Simulation summary

K2TeBr4 [I4/mmm]
functional: GGA-PBEsol
remark: without LO-TO splitting
top zone-centre optical mode: 164 cm⁻¹

Lu2AsBi [P4/nmm]
functional: GGA-PBEsol
remark: without LO-TO splitting
top zone-centre optical mode: 222 cm⁻¹

VU2Ba3S9 [P-3m1]
functional: r2SCAN+rVV10
remark: has imaginary modes; without LO-TO splitting
top zone-centre optical mode: 413 cm⁻¹

Sn2Ni2ScLa [P-3m1]
functional: r²SCAN
remark: without LO-TO splitting
top zone-centre optical mode: 229 cm⁻¹

Ta2MoSe4Te2 [P3m1], -3.6% uniaxial strain along [11-20]
functional: rVV10
remark: without LO-TO splitting
top zone-centre optical mode: 271 cm⁻¹

Ba5Ta4O15 [P-3m1], +0.8% uniaxial strain along [1-100]
functional: PET-OMat-S (machine-learned potential)
remark: without LO-TO splitting
top zone-centre optical mode: 829 cm⁻¹

LaYCu2Se4 [P-3m1]
functional: SevenNet-0 (machine-learned potential)
remark: without LO-TO splitting
top zone-centre optical mode: 338 cm⁻¹

SnPt2TiCa [I-4m2]
functional: HSE
remark: without LO-TO splitting
top zone-centre optical mode: 240 cm⁻¹

Ba2GeSe4 [Ama2]
functional: r2SCAN+rVV10
remark: without LO-TO splitting
top zone-centre optical mode: 279 cm⁻¹

IrV7 [I4/mmm]
functional: MACE-MPA-0 (machine-learned potential)
remark: without LO-TO splitting
top zone-centre optical mode: 256 cm⁻¹

PdLi2H2 [I4/mmm]
functional: r²SCAN
remark: without LO-TO splitting
top zone-centre optical mode: 1824 cm⁻¹

HgAu2GeS2Te2 [C2], on the lattice of Ag2HgGeS2Te2
functional: MACE-MPA-0 (machine-learned potential)
remark: without LO-TO splitting
top zone-centre optical mode: 282 cm⁻¹